Compound	Space group	Case	Functional	Strain normal to the (001) plane [%]
tetragonal B3As2Sb	I-4m2	-1% biaxial strain in the (001) plane	r²SCAN	0.502
tetragonal CdHg2Zn2Se5	I-4m2	-1% biaxial strain in the (001) plane	r²SCAN	1.323
tetragonal Nb2Pd	I4/mcm	-2.4% biaxial strain in the (001) plane	r²SCAN	1.883
tetragonal Ti6CoPt	I4/mmm	-1% biaxial strain in the (001) plane	r²SCAN	1.298
tetragonal CrPt12Zn3	P4/mmm	-0.5% biaxial strain in the (001) plane	r²SCAN	0.604
SrMgPtGe2	I-4m2	+1.5% biaxial strain in the (001) plane	r²SCAN	-1.126
tetragonal Y2ScInN4	P4mm	+2% biaxial strain in the (001) plane	r²SCAN	-1.330